Calculated properties

Crystal, Space group, Theory, Result
cubic CeCl6Cs2, "Fm-3m, #225", MACE-MPA-0 (machine-learned potential), unit cell volume (36 atoms) 1321 Å³
tetragonal LaPd2Ti4, "I41/amd, #141", r2SCAN, cell volume (Z = 4) 550.2 Å³
trigonal BaBi2Hg2, "P-3m1, #164", r²SCAN+rVV10, unit-cell volume 171.7 Å³; number of formula units Z 1
cubic BaCd4Sr, "F-43m, #216", PBEsol, conventional cell volume 662.3 Å³; number of formula units Z 4
AlPbO3, P-31m, PBEsol, volume of the conventional unit cell (10 atoms) 149.8 Å³
orthorhombic Ir5Mn, "Cmmm, #65", PBEsol, volume of the conventional unit cell (Z = 2) 164.0 Å³; volume per atom 13.67 Å³
tetragonal FeMn3Pt12, "P4/mmm, #123", r2SCAN, cell volume 238.1 Å³; number of atoms in the cell 16; volume per atom 14.88 Å³
orthorhombic AgLiS, "Pmn21, #31", MS1, cell volume V (Z = 2) 105.9 Å³
orthorhombic B4Dy2OsRe, "Pmc21, #26", PBE, conventional cell volume 201.6 Å³; number of atoms in the cell 16
MnCoSi, Pnma, MACE-MPA-0 (machine-learned potential), unit cell volume 143.5 Å³; number of formula units Z 4
Co2In2SnBi, Cm, PET-OMat-S (machine-learned potential), volume of the conventional unit cell 250.0 Å³; number of atoms in the cell 12; volume per atom 20.84 Å³
orthorhombic Ga2O5Si, "Pnma, #62", PBEsol, volume of the unit cell (Z = 4) 363.1 Å³